Calculated properties

According to r2SCAN, Al3 C3 Cr2 Mo4 (space group C2/c) has an electronic DOS at the Fermi energy of 0.42 per eV per atom.
At the r2SCAN level, Mg3ZnTe4 (space group P-43m) (+4.5% biaxial strain in the (111) plane) shows a mean atomic volume of 34.3 Å^3/atom.
At the HSE06 level, the (110) facet of GaO (gallium monoxide) (space group P4₁2₁2) (top layer O, then GaO, from the bulk band edges) shows a surface electron affinity (EA) of 1.64 eV.
According to r2SCAN + spin-orbit coupling, electrons in MgSn(BO3)2 (space group R-3) has a largest ratio of power factor to scattering time at 300 K of 3.8 ×10¹⁰ W/(m K² s), a largest ratio of power factor to scattering time at 600 K of 11 ×10¹⁰ W/(m K² s) and a largest ratio of power factor to scattering time at 900 K of 19 ×10¹⁰ W/(m K² s).
According to r2SCAN, Cs2 I4 Se1 (space group I4/mmm) (ε_biax = +2.4% in the (001) plane) has a mean atomic volume of 54.3 Å^3/atom.
At the GW (G₀W₀@r2SCAN) level, In4Se3S (space group P63mc) shows a calculated E_g of 1.52 eV.
At the r2SCAN level, Ba2Mg5Ag5 (space group Pmmm) (remark: metallic, and in good metals electrons carry most of the heat) shows a ratio of bulk to shear moduli (K/G) of 2.30, a longitudinal wave velocity of 3.59 km/s, a transverse sound velocity of 1.88 km/s, a Debye-averaged speed of sound of 2.11 km/s, a Debye temperature T_D of 215 K and a κ_ph,min of 0.48 W/mK.
According to r2SCAN+U+rVV10 shifted to the HSE06 gap, Cl8 Mn1 Na3 Tl3 (space group R3̄m) has an optical absorption edge at 1 μm⁻¹ (direct transitions only) of 4.69 eV, a calculated absorption onset relative to the band gap of 0.89 eV, an optical absorption edge at 10 μm⁻¹ (direct transitions only) of 4.86 eV, an α_dir(589 nm) of 0.00 per μm and a limiting efficiency of a 0.5-micrometre-thick solar cell based on the direct absorption spectrum of 0.0 %.
At the r2SCAN level, Ru3 Zn1 Zr4 (space group Pmmm) shows a reflection dip wavelength λ_dip of 430 nm and a reflectance at the local minimum of the reflection spectrum of 48 %.
At the r2SCAN level, As1 Bi3 Ni18 S16 (space group I4/mmm) shows a stiffness coefficient c11 of 185 GPa, a stiffness coefficient c12 of 115 GPa, a stiffness coefficient c13 of 88.0 GPa, a stiffness coefficient c33 of 195 GPa, a stiffness coefficient c44 of 57.1 GPa and a stiffness coefficient c66 of 61.8 GPa.
According to r2SCAN + spin-orbit coupling, free holes in O10 Sn2 Ti3 (space group Cmm2) has a Seebeck coefficient (1e+18 cm⁻³ doping, 300 K) of 564 μV/K, a Seebeck coefficient (1e+19 cm⁻³ doping, 300 K) of 367 μV/K, a Seebeck coefficient (1e+20 cm⁻³ doping, 300 K) of 180 μV/K and a Seebeck coefficient (1e+21 cm⁻³ doping, 300 K) of 51 μV/K.
According to TPSS, ordered Hf₀.₂₅Zr₀.₇₅O₂ (space group I4̄2m) (ε_biax = +1.5% in the (100) plane) has a strong optical absorption onset E_onset at 10 μm⁻¹ of 4.617 eV, a 589 nm reflectivity of 16.74 %, a refractive index n (λ = 589 nm) of 2.385, an Im(ñ) at 589 nm of 0.000, a refractive index n (λ = 193 nm) of 2.768 and an Im(ñ) at 193 nm of 1.093.
At the HSE06 + spin-orbit coupling level, electron carriers in Ba2 Lu2 O5 (space group Ima2) shows a largest ratio of power factor to scattering time at 300 K of 2.9 ×10¹⁰ W/(m K² s), a largest ratio of power factor to scattering time at 600 K of 7.8 ×10¹⁰ W/(m K² s) and a largest ratio of power factor to scattering time at 900 K of 13 ×10¹⁰ W/(m K² s).
According to HSE06, Tl2IrF6 (space group P-3m1) has a max abs(m) in Ir atomic spheres of 0.54 μ_B.
At the r2SCAN level, Cl3 Cs2 Tl1 (space group Immm) (remark: doubtful) shows a hole effective mass (harmonic mean over directions) of 1.473 m_0.
At the r2SCAN+U+rVV10 level, NiRe2O8 (space group C2/m) shows an effective mass of holes at 17° to the a-axis of 2.9 m_0, a hole mass along the b-axis of 3.1 m_0 and a valence-band hole effective mass at an angle of 17° to the reciprocal axis c* of 3.5 m_0.